Calculated properties

Formula & Space group & Method & Result \\
\hline
Fe15Ir & Pm-3m & r2SCAN meta-GGA & plasma energy ħω_p 5.17 eV; root-mean-square Fermi velocity 4.06 ×10⁵ m/s; figure of merit ρ$_{0λ}$ 9.40 ×10⁻¹⁶ Ω m²; spin polarization of the current 30 % \\
intermetallic Mg$_{2}$Cu$_{2}$Zn & Immm, #71 & r2SCAN meta-GGA & plasma energy ħω_p 7.62 eV; root-mean-square Fermi velocity 10.3 ×10⁵ m/s; figure of merit ρ$_{0λ}$ 9.23 ×10⁻¹⁶ Ω m²; minimum plasma frequency 6.03 eV; largest intraband plasma frequency 9.08 eV; ρλ product along the best axis 6.79 ×10⁻¹⁶ Ω m² \\
intermetallic NbPt$_{4}$Zn$_{3}$ & P4/mmm, #123 & r2SCAN meta-GGA & plasma energy ħω_p 5.82 eV; root-mean-square Fermi velocity 8.16 ×10⁵ m/s; figure of merit ρ$_{0λ}$ 12.3 ×10⁻¹⁶ Ω m²; minimum plasma frequency 5.72 eV; largest intraband plasma frequency 6.02 eV; ρλ product along the best axis 12.1 ×10⁻¹⁶ Ω m² \\
Sc$_{8}$CS$_{4}$ & R$\bar{3}$m, #166 & r2SCAN meta-GGA & plasma energy ħω_p 1.52 eV; root-mean-square Fermi velocity 2.05 ×10⁵ m/s; figure of merit ρ$_{0λ}$ 49.1 ×10⁻¹⁶ Ω m²; minimum plasma frequency 1.42 eV; largest intraband plasma frequency 1.68 eV; ρλ product along the best axis 39.6 ×10⁻¹⁶ Ω m² \\